DFT results

Crystal  Space group  Method  Result
Ba$_2$MnSe$_2$F$_2$  P$\bar{4}$m2  r²SCAN  Mn–Se nearest-neighbor distance 2.57 Å; Ba–F nearest-neighbor distance 2.63 Å
Mg$_2$TaAlB$_8$  P6/mmm  r²SCAN  nearest-neighbour B–B distance 1.75 Å; Al–B nearest-neighbor distance 2.36 Å; Ta–B nearest-neighbor distance 2.44 Å; Mg–B nearest-neighbor distance 2.49 Å
MgVNi14  P4/mmm  r²SCAN  nearest-neighbour Ni–Ni distance 2.44 Å; Mg–Ni nearest-neighbor distance 2.49 Å; V–Ni nearest-neighbor distance 2.49 Å
Mg$_6$Pd$_2$Cu  P$\bar{3}$m1  r²SCAN  Mg–Cu nearest-neighbor distance 2.56 Å; Mg–Pd nearest-neighbor distance 2.69 Å
RbGaSnF$_6$  P3  r²SCAN  Ga–F nearest-neighbor distance 1.85 Å; Sn–F nearest-neighbor distance 2.24 Å; Rb–F nearest-neighbor distance 2.79 Å
PaOAt2  R3m  r²SCAN+rVV10  Pa–O nearest-neighbor distance 2.27 Å; Pa–At nearest-neighbor distance 3.36 Å
Hf$_2$RuPd  Fm$\bar{3}$m  r²SCAN  Hf–Pd nearest-neighbor distance 2.83 Å; Hf–Ru nearest-neighbor distance 2.83 Å
NiRhIrO$_6$  P$\bar{3}$1c  r²SCAN+U  Ir–O nearest-neighbor distance 1.94 Å; Rh–O nearest-neighbor distance 1.97 Å; Ni–O nearest-neighbor distance 2.07 Å
LiMg4Fe2H13  P63/mmc  r²SCAN  Fe–H nearest-neighbor distance 1.55 Å; Mg–H nearest-neighbor distance 1.83 Å; Li–H nearest-neighbor distance 2.09 Å
Li$_2$CuNpS$_4$  P2/m  r²SCAN  Cu–S nearest-neighbor distance 2.36 Å; Li–S nearest-neighbor distance 2.50 Å; Np–S nearest-neighbor distance 2.57 Å
Y$_6$Ru$_2$In  Immm  r²SCAN  nearest-neighbour Ru–Ru distance 2.57 Å; Y–Ru nearest-neighbor distance 2.75 Å; Ru–In nearest-neighbor distance 3.14 Å; Y–In nearest-neighbor distance 3.17 Å
Ca$_2$Rh$_5$Ge$_4$  Fmmm  r²SCAN  Rh–Ge nearest-neighbor distance 2.41 Å; Ca–Ge nearest-neighbor distance 3.25 Å
Ba$_3$Au$_8$  Immm  r²SCAN  nearest-neighbour Au–Au distance 2.71 Å; Ba–Au nearest-neighbor distance 3.44 Å
Au$_4$Sn$_3$  I$\bar{4}$3d  r²SCAN  Au–Sn nearest-neighbor distance 2.90 Å
Mn$_3$Zn$_2$N  P4$_1$32  r²SCAN  Mn–N nearest-neighbor distance 2.05 Å; nearest-neighbour Zn–Zn distance 2.44 Å
ordered Ba$_{0.5}$Sr$_{0.5}$AgSeF  P4mm  r²SCAN  Sr–F nearest-neighbor distance 2.50 Å; Ba–F nearest-neighbor distance 2.65 Å; Ag–Se nearest-neighbor distance 2.77 Å
BaMg$_2$GaSi  I4mm  r²SCAN  Ga–Si nearest-neighbor distance 2.52 Å; Mg–Si nearest-neighbor distance 2.81 Å; Ba–Si nearest-neighbor distance 3.51 Å
BaAl$_4$S$_7$  Pmn2$_1$  r²SCAN  Al–S nearest-neighbor distance 2.21 Å; Ba–S nearest-neighbor distance 3.40 Å
CsBeBr$_3$  C2/m  r²SCAN+rVV10  Be–Br nearest-neighbor distance 2.14 Å; Cs–Br nearest-neighbor distance 3.65 Å
CaIr4Sn6  I-42m  r²SCAN  Ir–Sn nearest-neighbor distance 2.59 Å; Ca–Ir nearest-neighbor distance 3.23 Å
Eu(BF$_4$)Cl  Pmn2$_1$  r²SCAN  B–F nearest-neighbor distance 1.39 Å; Eu–F nearest-neighbor distance 2.53 Å; Eu–Cl nearest-neighbor distance 2.97 Å
Ba3SrAu4  Im-3m  r²SCAN  Ba–Au nearest-neighbor distance 3.42 Å; Sr–Au nearest-neighbor distance 3.42 Å
SnAsTe3  R3m  r²SCAN+rVV10  As–Te nearest-neighbor distance 2.85 Å; Sn–Te nearest-neighbor distance 2.93 Å
RbKSiSe$_3$  C2/m  r²SCAN+rVV10  Si–Se nearest-neighbor distance 2.21 Å; K–Se nearest-neighbor distance 3.23 Å; Rb–Se nearest-neighbor distance 3.43 Å
Zr$_3$Mn$_2$Ni$_4$  P$\bar{1}$  r²SCAN  Mn–Ni nearest-neighbor distance 2.47 Å; Zr–Ni nearest-neighbor distance 2.87 Å; Zr–Mn nearest-neighbor distance 2.89 Å
Ag$_3$Cd$_2$RuO$_6$  C2/m  r²SCAN  Ru–O nearest-neighbor distance 1.96 Å; Ag–O nearest-neighbor distance 2.07 Å; Cd–O nearest-neighbor distance 2.30 Å
SrLuCuSeS2  Cmcm  r²SCAN  Cu–S nearest-neighbor distance 2.30 Å; Cu–Se nearest-neighbor distance 2.46 Å; Lu–S nearest-neighbor distance 2.70 Å; Sr–S nearest-neighbor distance 3.07 Å
Ra2Sn  Fm-3m  r²SCAN  Ra–Sn nearest-neighbor distance 3.75 Å
C6H10EuN3O11P2  C2/c  r²SCAN+rVV10  Eu–O nearest-neighbor distance 2.30 Å
LiTlFe$_2$I$_8$  C2/m  r²SCAN+U+rVV10  Fe–I nearest-neighbor distance 2.54 Å; Li–I nearest-neighbor distance 2.91 Å; Tl–I nearest-neighbor distance 3.47 Å
Sr$_2$Mn$_2$Si$_2$C  C2/m  r²SCAN  Mn–C nearest-neighbor distance 1.87 Å; Mn–Si nearest-neighbor distance 2.46 Å; Sr–C nearest-neighbor distance 2.82 Å
NiCoPd$_2$Te$_6$  R3  r²SCAN  Co–Te nearest-neighbor distance 2.58 Å; Ni–Te nearest-neighbor distance 2.61 Å; Pd–Te nearest-neighbor distance 2.69 Å